Calculated properties

formula, symmetry, functional, result, observed
tetragonal CdS, P4_2/mnm, optB88-vdW, "calculated direct gap Eg,dir 1.137 eV", "CdS (wurtzite, P63mc): band gap = 2.42 eV (at Γ)"
tetragonal BaMgSn3, I-4m2, r2SCAN, unscreened free-electron (Drude) plasma energy 3.06 eV; energy of the lowest plasmon mode 11.25 eV; −Re(ε)/Im(ε) at a wavelength of 633 nm 0.02; solar absorptance of an opaque sample 42 %; daylight transmission at 10 nm thickness 19 %; width of the hyperbolic region 0.00 eV, -